Computed values

PBE run on GdIrSi (Pnma, orthorhombic) finished: unit cell volume (12 atoms) = 220.4 Å³